Computed values

SrCaNI (space group P6_3mc) by DFT (LDA) -> unit cell volume 184.3 Å³, number of atoms in the cell 8
Ca6Mg23 (space group Fm-3m) by BEEF-vdW -> unit cell volume 3129 Å³, number of atoms in the cell 116
CuInF6 (space group P42nm) by DFT-HSE06 -> volume of the unit cell (16 atoms) 215.0 Å³
CsNaLiH3 (space group Cmcm) by DFT-r2SCAN -> conventional cell volume (Z = 4) 404.2 Å³